DFT results

1. KLa3NiPtTe3 in R-3m: r2SCAN+D4 total magnetic moment 0.00 μB per formula unit
2. BaTi$_{2}$HfO$_{6}$ in No. 146: DFT (PBE) (remark: doubtful; another spin order may be lower) total magnetic moment 2.0 μB per formula unit
3. MnWB$_{4}$ in No. 11: r2SCAN-L (remark: another spin order may be lower) total magnetic moment 1.96 μB per formula unit
4. BaGa in No. 63: r2SCAN meta-GGA (remark: the magnetic order is undecided) total magnetic moment 0.5 μB per formula unit
5. Sr$_{3}$HfFeRuO$_{9}$ in No. 156: DFT (PBEsol) (remark: another spin order may be lower) total magnetic moment 4.00 μB per formula unit
6. α-NiS in P63/mmc: r2SCAN+rVV10 total magnetic moment 0.00 μB per formula unit
7. Li$_{2}$BeSnS$_{4}$ in No. 82: r2SCAN meta-GGA total magnetic moment 0.00 μB per formula unit
8. YHfTaO6 in P212121: HSE06 hybrid DFT total magnetic moment 0.00 μB per formula unit